First-principles data

Within r2SCAN meta-GGA, Y3PtSi3 [C2/m] is found to have a mean Bader charge (Y) of 1.60 e, a mean Bader charge (Pt) of -1.75 e and a mean Bader charge (Si) of -1.02 e. Within r2SCAN+SOC, a neutral Mg vacancy (next to 6 La, 6 Mg and 2 Sr) in SrMg6La5 [C2/m] (24-atom cell) is found to have a density of states within about 0.4 eV of the Fermi level of 1.055 states/eV per atom. Within r2SCAN+rVV10, Y6RhSb2 [P-62m] is found to have a mean Bader charge (Y) of 1.29 e, a mean Bader charge (Rh) of -3.30 e and a mean Bader charge (Sb) of -2.21 e. Within r2SCAN+U, CaLaMnCrO6 [Pc] is found to have a bulk modulus of 192 GPa.